First-principles data

When the amorphous Al2O3–Ta3La interface is calculated with DFT-r2SCAN (remark: a learned potential made the glass), the separated-electrode WF is 2.664 eV and the work of separation with slabs frozen at the interface geometry is 2.432 J m-2.
When the amorphous HfSiO4–crystalline TaZrC2 interface, interfacial oxygen 7 nm⁻² is calculated with DFT-r2SCAN (remark: a learned potential made the glass), the separated-electrode WF is 4.717 eV.
We ran DFT-r2SCAN on the amorphous Al2O3–RuSr interface (remark: a learned potential made the glass) and found that its separated-electrode WF is 2.557 eV and its work of separation with slabs frozen at the interface geometry is 1.955 J m-2.
We ran DFT-r2SCAN on the amorphous HfSiO4–Al3Ba interface (remark: a learned potential made the glass) and found that its separated-electrode WF is 2.24 eV and its work of separation with slabs frozen at the interface geometry is 1.50 J m-2.
We ran DFT-r2SCAN on the amorphous ZrO2–largely disordered AlAu interface, interfacial oxygen 7 nm⁻² (remark: a learned potential made the glass) and found that its separated-electrode WF is 5.110 eV.
We ran DFT-r2SCAN on the amorphous ZrO2–crystalline AuNb interface (remark: a learned potential made the glass) and found that its separated-electrode WF is 4.168 eV and its work of separation with slabs frozen at the interface geometry is 2.860 J m-2.
We ran DFT-r2SCAN on the amorphous Al2O3–Hf3Ni interface (remark: a learned potential made the glass) and found that its separated-electrode WF is 3.491 eV and its work of separation with slabs frozen at the interface geometry is 3.642 J m-2.